{"compound": "CsNpPuO6", "space_group": "C2/m", "method": "HSE06", "calculated least direct gap [eV]": 2.44}
{"compound": "HP2", "space_group": "C2/m", "method": "HSE06", "calculated least direct gap [eV]": 2.50, "calculated band gap with spin-orbit coupling [eV]": 2.33}
{"compound": "BaCa2Se3", "space_group": "P-3m1", "method": "HSE06", "calculated least direct gap [eV]": 3.39, "calculated band gap with spin-orbit coupling [eV]": 2.55, "calculated least direct gap with spin-orbit coupling [eV]": 3.27}
{"compound": "potassium triniobate (KNb3O8)", "space_group": "Cmcm", "method": "r2SCANh", "calculated least direct gap [eV]": 4.11}
{"compound": "O3RhY", "space_group": "Pnma", "method": "HSE06", "calculated least direct gap [eV]": 2.63, "calculated band gap with spin-orbit coupling [eV]": 2.61}
{"compound": "Ca2NiO6V", "space_group": "P2_1/m", "method": "HSE06", "calculated least direct gap [eV]": 0.64}
{"compound": "B6Cs4Sb11", "space_group": "C2/m", "method": "HSE06", "calculated least direct gap [eV]": 0.91, "density [g/cm³]": 4.27}
{"compound": "B2Be3C", "space_group": "Pnma", "method": "HSE06", "calculated least direct gap [eV]": 1.08}
{"compound": "Br8Ga2InTl", "space_group": "I-4m2", "method": "r2SCAN+rVV10", "calculated least direct gap [eV]": 2.84, "calculated band gap with spin-orbit coupling [eV]": 2.66}
{"compound": "BeRbScSe3", "space_group": "Cmcm", "method": "HSE06", "calculated least direct gap [eV]": 2.58, "calculated band gap with spin-orbit coupling [eV]": 2.43}
{"compound": "ordered Ge0.1875Si0.8125", "space_group": "P1", "method": "HSE06", "calculated least direct gap [eV]": 1.22, "calculated band gap with spin-orbit coupling [eV]": 1.07}
{"compound": "CdGe2Na2Se6", "space_group": "Cc", "system": "geometry optimized at the r²SCAN+rVV10 level", "method": "G₀W₀@HSE06", "calculated least direct gap [eV]": 3.19}
{"compound": "tolovkite (IrSbS)", "space_group": "P213", "method": "HSE06", "calculated least direct gap [eV]": 2.34, "calculated band gap with spin-orbit coupling [eV]": 2.09, "density [g/cm³]": 10.45, "energy above competing phases [meV/atom]": -120, "lab value": "density = 10.5 g/cm³ (tolovkite)"}
{"compound": "KCrF3", "space_group": "I4/mcm", "method": "r2SCAN+U", "calculated least direct gap [eV]": 2.04}
{"compound": "Ag2CdS2Se2Sn", "space_group": "Pc", "method": "HSE06", "calculated least direct gap [eV]": 1.32, "calculated band gap with spin-orbit coupling [eV]": 1.29}
{"compound": "O12Rb2U3W", "space_group": "C2/m", "method": "HSE06", "calculated least direct gap [eV]": 2.91}
{"compound": "As2CdGeK", "space_group": "P-1", "method": "HSE06", "calculated least direct gap [eV]": 1.44}
{"compound": "Ba2ScSe6Ta", "space_group": "Fm-3m", "method": "HSE06", "calculated least direct gap [eV]": 0.46, "calculated band gap with spin-orbit coupling [eV]": 0.32, "calculated least direct gap with spin-orbit coupling [eV]": 0.32}
{"compound": "Ca2P4Ru", "space_group": "Pbca", "method": "HSE06", "calculated least direct gap [eV]": 1.04, "calculated band gap with spin-orbit coupling [eV]": 0.99}
{"compound": "Bi2ClISe2", "space_group": "P3m1", "method": "HSE06", "calculated least direct gap [eV]": 1.68, "calculated band gap with spin-orbit coupling [eV]": 0.79, "calculated least direct gap with spin-orbit coupling [eV]": 0.84}
{"compound": "Se2Te", "space_group": "C2/m", "method": "r2SCAN+rVV10", "calculated least direct gap [eV]": 1.17, "calculated band gap with spin-orbit coupling [eV]": 0.81}
{"compound": "triclinic bismuth nickelate", "method": "r2SCAN+U", "calculated least direct gap [eV]": 1.10}
{"compound": "thallous oxide (Tl2O)", "space_group": "R-3m", "method": "HSE06", "calculated least direct gap [eV]": 1.13, "calculated band gap with spin-orbit coupling [eV]": 0.90, "calculated least direct gap with spin-orbit coupling [eV]": 1.02}
{"compound": "MnV3O8", "space_group": "C2", "method": "HSE06", "calculated least direct gap [eV]": 2.27}
{"compound": "Br8NpTlZn2", "space_group": "R-3", "method": "HSE06", "calculated least direct gap [eV]": 3.82}
{"compound": "As9Cs12In6Nb", "space_group": "P-1", "method": "r2SCAN+rVV10", "calculated least direct gap [eV]": 1.14}
{"compound": "MgVP2O7", "space_group": "P21/c", "method": "HSE06", "calculated least direct gap [eV]": 4.11}
{"compound": "defect chalcopyrite cadmium indium telluride", "space_group": "I-4", "method": "HSEsol", "calculated least direct gap [eV]": 1.65, "density [g/cm³]": 5.84, "energy above competing phases [meV/atom]": -18, "lab value": "smallest direct gap = 1.25 eV (293 K, unpolarized, optical absorption), density = 5.9 g/cm³ (defect chalcopyrite)"}
{"compound": "CoO8P2W", "space_group": "P2_1/m", "method": "r2SCAN+U", "calculated least direct gap [eV]": 2.00, "calculated band gap with spin-orbit coupling [eV]": 1.85}
{"compound": "Be3N4W", "space_group": "P-43m", "method": "HSE06", "calculated least direct gap [eV]": 4.51, "density [g/cm³]": 6.25, "energy above competing phases [meV/atom]": 68}
{"compound": "InO9V3", "space_group": "C2/c", "method": "HSE06", "calculated least direct gap [eV]": 4.24}
{"compound": "MoO6Sc2", "space_group": "P4_2/mnm", "method": "HSE06", "calculated least direct gap [eV]": 3.08, "calculated band gap with spin-orbit coupling [eV]": 3.05}